At the HSE level, pyrophanite (MnTiO3) (space group R-3) shows a largest magnitude of the magnetisation integrated over one Mn-centred atomic sphere of 4.17 Bohr magnetons. Experimentally, MnTiO3 (R-3) has an ordered moment of 4.55 μB (trigonal, for Mn, 4.2 K).
According to HSE, modderite (CoAs) has a largest magnitude of the magnetisation integrated over one Co-centred atomic sphere of 0.98 Bohr magnetons.
According to HSE, Ca6Co3FeO12 (space group C2) has a largest magnitude of the magnetisation integrated over one Fe-centred atomic sphere of 3.98 Bohr magnetons, a largest magnitude of the magnetisation integrated over one Co-centred atomic sphere of 3.03 Bohr magnetons and a largest magnitude of the magnetisation integrated over one O-centred atomic sphere of 0.14 Bohr magnetons.
At the HSE level, rhombohedral GaMo4Se8 shows a largest magnitude of the magnetisation integrated over one Mo-centred atomic sphere of 0.21 Bohr magnetons.
At the HSE level, RbAgBiBr6 (space group C2) shows a largest magnitude of the magnetisation integrated over one Ag-centred atomic sphere of 0.33 Bohr magnetons and a largest magnitude of the magnetisation integrated over one Br-centred atomic sphere of 0.13 Bohr magnetons.
At the HSE level, CoVI6 (space group C2/m) shows a largest magnitude of the magnetisation integrated over one Co-centred atomic sphere of 2.60 Bohr magnetons and a largest magnitude of the magnetisation integrated over one V-centred atomic sphere of 1.98 Bohr magnetons.
According to HSE, Ba3UZr2O9 (space group P-3m1) has a largest magnitude of the magnetisation integrated over one U-centred atomic sphere of 1.64 Bohr magnetons.
According to HSE, C4H12CoO9 (space group Cc) has a largest magnitude of the magnetisation integrated over one Co-centred atomic sphere of 2.65 Bohr magnetons.
At the HSE level, La2ZnFeO6 (space group R-3) shows a largest magnitude of the magnetisation integrated over one Fe-centred atomic sphere of 3.62 Bohr magnetons.
At the HSE level, AlTa4Te6Se2 (space group Imm2) shows a largest magnitude of the magnetisation integrated over one Ta-centred atomic sphere of 0.18 Bohr magnetons.
At the HSE level, RaPa2S5 (space group I4/mcm) shows a largest magnitude of the magnetisation integrated over one Pa-centred atomic sphere of 0.83 Bohr magnetons.
At the HSE level, SrAcCrO4 (space group I4mm) shows a largest magnitude of the magnetisation integrated over one Cr-centred atomic sphere of 2.39 Bohr magnetons.
At the HSE level, Tl3MnCl6 (space group P-1) shows a largest magnitude of the magnetisation integrated over one Mn-centred atomic sphere of 4.40 Bohr magnetons.
At the HSE level, AgMn3(BO3)4 (space group R32) shows a largest magnitude of the magnetisation integrated over one Mn-centred atomic sphere of 2.96 Bohr magnetons.
According to HSE, Cs2Ni2RhS4 (space group Fmmm) has a largest magnitude of the magnetisation integrated over one Rh-centred atomic sphere of 0.67 Bohr magnetons.
At the HSE level, KTl2VCl5 (space group Immm) shows a largest magnitude of the magnetisation integrated over one V-centred atomic sphere of 2.43 Bohr magnetons.
According to HSE, CaMn3O5 (space group P21/m) has a largest magnitude of the magnetisation integrated over one Mn-centred atomic sphere of 3.72 Bohr magnetons.
At the HSE level, CoPtCl6 (space group C2/c) shows a largest magnitude of the magnetisation integrated over one Co-centred atomic sphere of 2.68 Bohr magnetons.
At the HSE level, Zn3Mn3O8 (space group C2/m) shows a largest magnitude of the magnetisation integrated over one Mn-centred atomic sphere of 3.35 Bohr magnetons and a largest magnitude of the magnetisation integrated over one O-centred atomic sphere of 0.12 Bohr magnetons.
At the HSE level, TlCoFe2Br8 (space group P1) shows a largest magnitude of the magnetisation integrated over one Fe-centred atomic sphere of 3.90 Bohr magnetons, a largest magnitude of the magnetisation integrated over one Co-centred atomic sphere of 2.63 Bohr magnetons and a largest magnitude of the magnetisation integrated over one Br-centred atomic sphere of 0.16 Bohr magnetons.
At the HSE level, Ca2CoF7 (space group Pnma) shows a largest magnitude of the magnetisation integrated over one Co-centred atomic sphere of 3.18 Bohr magnetons and a largest magnitude of the magnetisation integrated over one F-centred atomic sphere of 0.15 Bohr magnetons.
At the HSE level, Ag2ScF6 (space group Pnnm) shows a largest magnitude of the magnetisation integrated over one Ag-centred atomic sphere of 0.34 Bohr magnetons.
At the HSE level, MgV2I6 (space group C2/m) shows a largest magnitude of the magnetisation integrated over one V-centred atomic sphere of 2.71 Bohr magnetons.
At the HSE level, C12H8CuN4S2 (space group C2/c) shows a largest magnitude of the magnetisation integrated over one Cu-centred atomic sphere of 0.74 Bohr magnetons.
At the HSE level, Al3CrO6 (space group Pc) shows a largest magnitude of the magnetisation integrated over one Cr-centred atomic sphere of 2.44 Bohr magnetons.
According to HSE, Ba3Al2UO8 (space group P-3m1) has a largest magnitude of the magnetisation integrated over one U-centred atomic sphere of 1.66 Bohr magnetons.
At the HSE level, Ac3Ni2GaO9 (space group P-3m1) shows a largest magnitude of the magnetisation integrated over one Ni-centred atomic sphere of 1.21 Bohr magnetons and a largest magnitude of the magnetisation integrated over one O-centred atomic sphere of 0.16 Bohr magnetons.
According to HSE, Na2AgF6 (space group P21/c) has a largest magnitude of the magnetisation integrated over one Ag-centred atomic sphere of 0.38 Bohr magnetons and a largest magnitude of the magnetisation integrated over one F-centred atomic sphere of 0.23 Bohr magnetons.
At the HSE level, Na2CaLaF8 (space group Pmmm) shows a largest magnitude of the magnetisation integrated over one F-centred atomic sphere of 0.35 Bohr magnetons.
At the HSE level, La8CuMn7O24 (space group Pm-3m) shows a largest magnitude of the magnetisation integrated over one Mn-centred atomic sphere of 3.45 Bohr magnetons and a largest magnitude of the magnetisation integrated over one Cu-centred atomic sphere of 0.68 Bohr magnetons.
At the HSE level, Li2HgAlF8 (space group Cmmm) shows a largest magnitude of the magnetisation integrated over one Hg-centred atomic sphere of 0.33 Bohr magnetons and a largest magnitude of the magnetisation integrated over one F-centred atomic sphere of 0.18 Bohr magnetons.
According to HSE, In2UMoO8 (space group Cmmm) has a largest magnitude of the magnetisation integrated over one Mo-centred atomic sphere of 1.04 Bohr magnetons.